{"compound": "Cs2PtCl6", "space_group": "Fm-3m", "method": "PET-MAD-S 1.6 (machine-learned potential)", "unit cell volume (Z = 4) [Å³]": 1104}
{"compound": "CsCl-type PdAl", "method": "DFT (r2SCAN)", "unit cell volume (Z = 1) [Å³]": 28.42}
{"compound": "Sr2CaF6", "space_group": "Immm", "method": "DFT (PBEsol)", "unit cell volume (Z = 2) [Å³]": 270.3, "volume per atom [Å³]": 15.02}
{"compound": "Co2ZrSe3", "space_group": "P2_1/m", "method": "r2SCAN+rVV10", "unit cell volume (72 atoms) [Å³]": 1523}
{"compound": "ZrS2", "space_group": "Cmc21", "method": "r2SCAN+D3(BJ)", "unit cell volume (Z = 4) [Å³]": 276.1, "volume per atom [Å³]": 23.01}
{"compound": "Lu3CoO", "space_group": "R-3c", "method": "DFT (PBEsol)", "unit cell volume (hexagonal axes) [Å³]": 524.6, "number of atoms in the cell": 30}
{"compound": "Cs3InF6", "space_group": "I4/mmm", "method": "DFT (LDA)", "unit cell volume (20 atoms) [Å³]": 422.3}
{"compound": "Sr2CdAs2", "space_group": "Cmc2_1", "method": "DFT (PBEsol)", "unit cell volume [Å³]": 559.3, "number of atoms in the cell": 20}